First-principles data

SrTi(PO4)2 [C2/m] by r²SCAN → bulk modulus B_0 76 GPa
Y6Ni2Cu [Immm] by r²SCAN → interband part of Im ε(ω) at a photon energy of 0.5 eV 66, interband part of Im ε(ω) at a photon energy of 0.75 eV 49, interband part of Im ε(ω) at a photon energy of 1 eV 38, interband part of Im ε(ω) at a photon energy of 1.25 eV 29, interband part of Im ε(ω) at a photon energy of 1.5 eV 26, interband part of Im ε(ω) at a photon energy of 2 eV 19
CaF2 [Fm-3m], +1% biaxial strain in the (110) plane by N12 → E_strain 0.772 meV/atom, average in-plane normal stress (+ tensile, − compressive) 1.399 GPa
V6ReOs [P4/mmm] by r²SCAN → distance between the nearest vanadium and osmium atoms 2.59 Å, distance between the nearest vanadium and rhenium atoms 2.59 Å, d_NN(V–V) 2.59 Å
CdZn3S4 [P-43m] by r²SCAN → ρ 4.34 g/cc, energy relative to competing phases 18 meV/atom, atomization energy per atom 3.07 eV/atom
Ca3MgSn [Cmcm] by r²SCAN → (ρλ)_max (worst transport axis) 54.7 ×10⁻¹⁶ Ω m²
HfVInN [P-3m1] by MACE-MPA-0 (machine-learned potential) → bulk modulus B_0 117 GPa
Mo2WB6 [R-3m] by vdW-DF3-opt1 (remark: doubtful: the cells may differ in a second way, such as a distortion that only some of them made, so their differences needn't come from the stated change) → highest Γ-point phonon frequency of the simulation cell 893.1 cm⁻¹